glaserite-type K3YV2O8 by DD-r²SCANH with spin-orbit coupling -> DD-r²SCANH direct–fundamental gap difference E_g,dir − E_g 0.12 eV
magnesium indium telluride in I-42m by DD-r²SCANH with spin-orbit coupling -> DD-r²SCANH direct–fundamental gap difference E_g,dir − E_g 0.00 eV
Sr2BiNbO6 in P2_1/c by DD-r²SCANH with spin-orbit coupling -> DD-r²SCANH direct–fundamental gap difference E_g,dir − E_g 0.08 eV
GaSeI in Pmn2_1 by DD-r²SCANH with spin-orbit coupling -> DD-r²SCANH direct–fundamental gap difference E_g,dir − E_g 0.00 eV
MgZnO2 in I4_1/amd by DD-r²SCANH with spin-orbit coupling -> DD-r²SCANH direct–fundamental gap difference E_g,dir − E_g 1.15 eV
YCuSe2 in P3m1 by DD-r²SCANH with spin-orbit coupling -> DD-r²SCANH direct–fundamental gap difference E_g,dir − E_g 0.58 eV
AgZn2InTe4 in Pmn21 by DD-r²SCANH with spin-orbit coupling -> DD-r²SCANH direct–fundamental gap difference E_g,dir − E_g 0.00 eV
matlockite-type barium fluoride iodide in P4/nmm by DD-r²SCANH with spin-orbit coupling -> DD-r²SCANH direct–fundamental gap difference E_g,dir − E_g 0.00 eV
Ba2Bi2O7 in Imma by DD-r²SCANH with spin-orbit coupling -> DD-r²SCANH direct–fundamental gap difference E_g,dir − E_g 0.26 eV
lithium pentafluorooxotellurate(VI) in C2/m by DD-r²SCANH with spin-orbit coupling -> DD-r²SCANH direct–fundamental gap difference E_g,dir − E_g 0.02 eV
Si3O4F4 in P212121 by DD-r²SCANH -> DD-r²SCANH direct–fundamental gap difference E_g,dir − E_g 0.00 eV
Ba3AsAt3 in Pmmm by DD-r²SCANH with spin-orbit coupling -> DD-r²SCANH direct–fundamental gap difference E_g,dir − E_g 0.04 eV
Na5VO4F2 in P2_1 by DD-r²SCANH -> DD-r²SCANH direct–fundamental gap difference E_g,dir − E_g 0.11 eV
scheelite strontium tungsten oxide in I4_1/a by DD-r²SCANH with spin-orbit coupling -> DD-r²SCANH direct–fundamental gap difference E_g,dir − E_g 0.00 eV
lithium hexafluoroniobate in R-3 by DD-r²SCANH with spin-orbit coupling -> DD-r²SCANH direct–fundamental gap difference E_g,dir − E_g 0.05 eV
SbCl3 in P63/m by DD-r²SCANH with spin-orbit coupling -> DD-r²SCANH direct–fundamental gap difference E_g,dir − E_g 0.37 eV
LiSi2N3 in Cmc21 by DD-r²SCANH -> DD-r²SCANH direct–fundamental gap difference E_g,dir − E_g 0.50 eV
spinel ZnSc2O4 by DD-r²SCANH with spin-orbit coupling -> DD-r²SCANH direct–fundamental gap difference E_g,dir − E_g 0.00 eV
diindium trisulfide in I4_1md by DD-r²SCANH with spin-orbit coupling -> DD-r²SCANH direct–fundamental gap difference E_g,dir − E_g 0.00 eV
calcium thiocyanate in C2/m by DD-r²SCANH -> DD-r²SCANH direct–fundamental gap difference E_g,dir − E_g 0.29 eV
LiBeBO3 in Cc by DD-r²SCANH -> DD-r²SCANH direct–fundamental gap difference E_g,dir − E_g 0.21 eV
RbBiS2 in C2/c by DD-r²SCANH with spin-orbit coupling -> DD-r²SCANH direct–fundamental gap difference E_g,dir − E_g 0.00 eV
Cs2HfO3 in Cmcm by DD-r²SCANH with spin-orbit coupling -> DD-r²SCANH direct–fundamental gap difference E_g,dir − E_g 0.00 eV
LiScAs2O7 in C2 by DD-r²SCANH with spin-orbit coupling -> DD-r²SCANH direct–fundamental gap difference E_g,dir − E_g 0.09 eV